a-Si-Ge-Sr-O (cation ratio Si:Ge:Sr = 70:20:10); r2SCAN+rVV10 (remark: a learned potential made the glass); phonon entropy at 300 K 1.94 k_B per atom; E_ZPE 95.5 meV atom⁻¹